Calculated properties

compound  space group  case  theory  wavenumber of the lowest-lying optical phonon at the Brillouin zone centre (negative if imaginary) [cm⁻¹]
NiMnTaTi  F4̄3m, no. 216  +1% biaxial strain in the (001) plane, other dimensions held  hybrid DFT (HSE06)  156.1
Ti5Pd  Cmmm  +1% uniaxial strain along [100]  MEAM (force field)  74.71